DFT results

When trigonal V2Ru [P-3m1] is calculated with r²SCAN, the cell volume V is 79.16 Å³, the number of atoms in the cell is 6 and the volume per atom is 13.19 Å³. When orthorhombic Ca2PtO4 [Pbam] is calculated with r²SCAN, the cell volume V is 177.1 Å³ and the number of atoms in the cell is 14. When K2NiF4-type Ca2SiO4 [I4/mmm] is calculated with MACE-MPA-0 (machine-learned potential), the cell volume V (Z = 2) is 152.9 Å³. When orthorhombic Ti11Co4Ga9 [Cmmm] is calculated with r²SCAN, the cell volume V is 706.1 Å³ and the number of formula units Z is 2. We ran GGA-PBEsol on monoclinic GaBAl6N8 [Pm] and found that its cell volume V (Z = 1) is 159.9 Å³. We ran vdW-DF2 on trigonal ZrSn3SSe7 [P3m1] and found that its cell volume V is 348.6 Å³ and its number of atoms in the cell is 12. We ran r²SCAN on orthorhombic HfTa5 [Cmmm] and found that its cell volume V is 224.2 Å³ and its number of formula units Z is 2. We ran r²SCAN on L12 ZrAl3 [Pm-3m] and found that its cell volume V (4 atoms) is 68.08 Å³ and its volume per atom is 17.02 Å³. We ran GGA-PBEsol on Al3GaTeSeS2 [P1] and found that its cell volume V is 412.5 Å³, its number of atoms in the cell is 16 and its volume per atom is 25.78 Å³. We ran r²SCAN on triclinic Y7Zr8VN16 [P-1] and found that its cell volume V (32 atoms) is 413.4 Å³. We ran r²SCAN on Cs2Pb2BrCl5 [I4/mmm] and found that its cell volume V is 746.1 Å³ and its number of atoms in the cell is 20. We ran r²SCAN on ScIr2Ga [P4/mmm] and found that its cell volume V (4 atoms) is 60.12 Å³ and its volume per atom is 15.03 Å³. We ran HSE06+D3(BJ) on trigonal GeSnS3Te [P3m1] and found that its cell volume V is 130.1 Å³ and its number of formula units Z is 1. When cubic CuNbF6 [Fm-3m] is calculated with PBE0, the cell volume V is 564.8 Å³ and the number of formula units Z is 4. When monoclinic CsTlBi2S4 [P2/m] is calculated with r²SCAN, the cell volume V is 232.8 Å³, the number of atoms in the cell is 8 and the volume per atom is 29.10 Å³. We ran GGA-PBEsol on Lu2Se3 [P-3m1] and found that its cell volume V (Z = 1) is 134.1 Å³.